Computed values

orthorhombic HfO2 (Pca2_1, #29), pair made of a magnesium dopant on a hafnium site and a magnesium dopant on a hafnium site
functional: r²SCAN
remark: Mg_Hf–Mg_Hf(-4) may not be converged
pairing energy ((Mg(Hf)–Mg(Hf))′′′′ formed from Mg(Hf)′′ + Mg(Hf)′′, positive = bound): -0.66 eV